## Nb2PtNiCu2Al2 in P-4m2
PBEsol results
unit cell volume: 112.7 Å³
number of formula units Z: 1
volume per atom: 14.08 Å³

## PbCaZr2O6 in #123
PBE results
unit cell volume (10 atoms): 144.2 Å³

## Rb2Ga2SeTe3 in C2
r²SCAN results
cell volume V: 578.7 Å³
number of atoms in the cell: 16
volume per atom: 36.17 Å³

## Ca6OS5 in C2/m
HSE06 results
unit cell volume: 515.8 Å³
number of atoms in the cell: 24

## Zr3Si4C7 in R3m
PBEsol results
unit cell volume (hexagonal axes): 533.1 Å³
number of formula units Z: 3

## ZnFeSnO4 in #91
r²SCAN+U results
unit cell volume (28 atoms): 329.0 Å³

## BN in #225
LDA results
cell volume V (8 atoms): 41.51 Å³

## MgSc2SiO6 in #146
SevenNet-0 (machine-learned potential) results
volume of the conventional unit cell (hexagonal axes): 309.8 Å³
number of formula units Z: 3